With r2SCAN with spin–orbit coupling, we obtain for LiHgAsCl6 [#5] a spin-orbit-induced spin splitting in the valence band of 40 meV and a SOC-induced conduction-band spin splitting of 39 meV.